DFT results

formula  symmetry  functional  result
Na₃As (sodium arsenide)  P6₃/mmc, #194  SevenNet-0 (machine-learned potential)  unit-cell volume (Z = 2) 205.1 Å³
Ti3O2  I4/mmm  r2SCAN+U  unit-cell volume (Z = 2) 113.4 Å³; volume per atom 11.34 Å³
RhCu5  P-3m1  MACE-MPA-0 (machine-learned potential)  unit-cell volume 75.47 Å³; number of atoms in the cell 6
Ba₂CuAgSb₂  P6̄m2, #187  r2SCAN  unit-cell volume (Z = 1) 183.9 Å³; volume per atom 30.66 Å³